Task: estimate the r2SCAN+rVV10 result for Zr2O3(CO3) [P-1].
Answer: average volume per atom 11.5 Å³/atom

Task: estimate the r²SCAN result for RbYHg2F8 (rubidium yttrium mercury fluoride) [C2/m].
Answer: n-type DOS effective mass 0.63 m0, conduction band effective density of states N_c at 300 K 1.2e+19 cm⁻³, splitting between the lowest and second-lowest conduction bands 1.59 eV, m_h* 6.2 m0, effective hole mass for density of states calculations 8.3 m0 and VB effective density of states at 300 K 6e+20 cm⁻³

Task: estimate the r²SCAN result for Ag5(HF2)2F8 [C2/m].
Answer: shear modulus G 15 GPa and modulus of elasticity 40 GPa

Q: What does r²SCAN give for Ba2MgNbO6 (barium magnesium niobium oxide) [Fm-3m]?
A: The interband part of Im ε(ω) at a photon energy of 0.5 eV is 6.5, the interband part of Im ε(ω) at a photon energy of 0.75 eV is 3.2, the interband part of Im ε(ω) at a photon energy of 1 eV is 1.1, the interband part of Im ε(ω) at a photon energy of 1.25 eV is 0.57, the interband part of Im ε(ω) at a photon energy of 1.5 eV is 0.39 and the interband part of Im ε(ω) at a photon energy of 2 eV is 0.07.

Q: What does GGA-PBEsol give for LiHg2GaTe4 (lithium mercury gallium telluride) [I-42m]?
A: The minimum optical phonon frequency ω_min at the Γ point (imaginary modes negative) is 27.38 cm⁻¹.

Task: estimate the r²SCAN result for intermetallic Hf3Rh2Pd2 [C2/m].
Answer: hafnium 5d density of states at the Fermi energy per eV per hafnium atom 0.56, rhodium 4d density of states at the Fermi energy per eV per rhodium atom 0.32 and palladium 4d density of states at the Fermi energy per eV per palladium atom 0.15

Q: What does r2SCAN+rVV10 with HSE06 band edges give for Ni3Sn4(20-1) deposited on CaSO4(100) (remark: this method failed a lab check: a barrier's change between two metals on one substrate)?
A: The Schottky barrier Φ_n is 3.43 eV and the Schottky barrier Φ_p is 4.78 eV.

Q: What does r2SCAN+rVV10 give for Y2BiAs (yttrium bismuth arsenide) [R-3m]?
A: The shear modulus G is 45.0 GPa, the modulus of elasticity is 111 GPa, the lateral contraction ratio ν is 0.24, the D_calc is 6.95 g/cm3, the B is 71.1 GPa and the A^U is 0.84.

Task: estimate the r²SCAN result for Ti3Cu2O (titanium copper oxide) [P4_132].
Answer: bulk modulus 164 GPa

Q: What does r²SCAN give for La2MgPd4Si3 (lanthanum magnesium palladium silicide) [P-4m2]?
A: The electron occupation of the 3p subshell per silicon atom is 3.0 and the mean energy of the filled silicon 3p states measured from the Fermi level is -3.00 eV.

Q: What does spin-polarised G0W0 from r2SCAN+U (with r2SCAN+U's spin-orbit coupling added) give for CuPd3O4 (copper palladium oxide) [Pmna] (start: r²SCAN+U)?
A: The separation between the conduction band edge and the lowest unoccupied d state (G0W0+SOC, r2SCAN+U starting point) is 0.00 eV.

Task: estimate the HSE result for a substitutional germanium impurity at the aluminum site (next to 1 Ni and 7 Ru) in intermetallic Ru6NiAl7 [R-3] (site fraction 1/14).
Answer: substitution energy E_sub 0.34 eV